DFT results

compound & symmetry & system & method & remark & result \\
\hline
AgIr(SO4)2 & C2/m, no. 12 & CB electrons & HSE06+SOC & - & highest power factor over relaxation time (300 K) 29 ×10¹⁰ W/(m K² s); highest power factor over relaxation time (600 K) 47 ×10¹⁰ W/(m K² s); highest power factor over relaxation time (900 K) 55 ×10¹⁰ W/(m K² s) \\
Rb2NbSeCl5 & I4mm, no. 107 & - & PBEsol & - & hole mass (harmonic mean over directions) 1.246 m_e; shear modulus (Hill average) 6.62 GPa; Young's modulus (Hill average) 16.99 GPa; elastic constant C11 25.06 GPa; elastic constant C12 6.08 GPa \\
Sr3Al2SnSi & Imm2 & - & r2SCAN & - & field gradient Vzz (Sn) -3.40 ×10²¹ V/m²; field gradient's asymmetry (Sn) 0.41; field gradient Vzz (Si) 0.92 ×10²¹ V/m²; field gradient's asymmetry (Si) 0.56 \\
LaPt5Ga2 & Immm, no. 71 & - & r2SCAN & - & absorption of a small sphere in water (400 to 700 nm) 14 μm²/μm³; absorption of a small sphere in water (700 to 1350 nm) 4.5 μm²/μm³ \\
AgCr2S4 & Fd-3m & - & r2SCAN & - & bulk modulus 87 GPa \\
ICl5 & Pm & - & r2SCAN+rVV10 & - & electrons per atom (filled shells, I 5p) 4.0; electrons per atom (filled shells, Cl 3p) 5.2; band centre from the Fermi level (filled shells, Cl 3p) -2.46 eV \\
Cs2USe3 & Cmcm & - & r2SCAN+rVV10 & - & electron mass (along c) 3.0 m_e \\
Ga3P2As & Imm2 & - & rVV10 & doubtful: it includes the strain energy of another functional's geometry & formation energy -0.4 eV/atom \\
ordered In1.5Ga0.5TiO5 & P21, no. 4 & - & r2SCAN+U & - & net magnetic moment 0.0 μB/atom \\
Mg2Cd5STe6 & Cm & - & PET-OMAD-S (machine-learned potential) & - & lowest optical phonon at the zone centre (negative if imaginary) 21.55 cm⁻¹ \\
LiMnO4 & Cmcm & - & r2SCAN & - & rms displacement at 298 K (O, a) 0.120 Å; rms displacement at 298 K (O, b) 0.128 Å; rms displacement at 298 K (O, c) 0.134 Å \\
Ga5B3P8 & R3m, no. 160 & - & r2SCAN & - & hole mass (harmonic mean over directions) 0.250 m_e \\